Simulation summary

Crystal & Symmetry & Functional & Logarithmic volume derivative of the magnetic moment & Hydrostatic bulk modulus [GPa] \\
\hline
MgMnPd2 & P4/mmm, tetragonal & DFT-r2SCAN & 0.17 & 121 \\
Ni6GaGe & P4/mmm & DFT-r2SCAN & 1.20 & 209 \\
Al2CrIr2NiTi2 & P-4m2, tetragonal & DFT-r2SCAN & 2.05 & 196 \\
Co2NiO4 & Imma, orthorhombic & r²SCAN+U & 0.85 & 205 \\
NNi6Zn2 & P4/mmm, tetragonal & DFT-r2SCAN & 3.19 & 196 \\
CrSi4Ti & P2, monoclinic & DFT-r2SCAN & 8.49 & 159 \\
B2 CdEu & - & DFT-r2SCAN & 0.04 & 34.1 \\
Hf2In3Sc & P4/mmm, tetragonal & DFT-r2SCAN & 0.85 & 94.0 \\
CoGa2Gd & Cmmm, orthorhombic & DFT-r2SCAN & 0.46 & 92.5 \\
Ca3Co2La4 & C2/m, monoclinic & DFT-r2SCAN & 8.67 & 18.9 \\
CoNi2Sc2 & Immm, orthorhombic & DFT-r2SCAN & 0.95 & 118 \\
Co3CuSc2 & R-3m, rhombohedral & DFT-r2SCAN & 1.05 & 127 \\
AuPd5Ti6 & Immm, orthorhombic & DFT-r2SCAN & 1.08 & 161 \\
Zr2Co3Ru & P63/mmc & DFT-r2SCAN & 1.79 & 166 \\
Co3Ni3Ta2 & Pmmm, orthorhombic & DFT-r2SCAN & 3.06 & 251 \\
Au3CuHf2 & P4mm, tetragonal & DFT-r2SCAN & 0.19 & 162 \\
Cu2O3 & Cmmm & DFT-r2SCAN & -0.88 & 161 \\
AuNNi3 & Pm-3m, cubic & DFT-r2SCAN & 3.52 & 222 \\
Ca2Fe2Ge2C & C2/m & DFT-r2SCAN & 1.46 & 74.2 \\
Y2ScAuO & P4/mmm & DFT-r2SCAN & 9.24 & 105 \\
Gd8Rh5C12 & C2/m & DFT-r2SCAN & 0.05 & 110 \\
AsMnSe4 & C2/m, monoclinic & r²SCAN+rVV10 & 0.32 & 30.3 \\
VZn5 & Cmmm & DFT-r2SCAN & 2.06 & 99.9 \\
Cr2Ir5V & Immm, orthorhombic & DFT-r2SCAN & 1.67 & 287 \\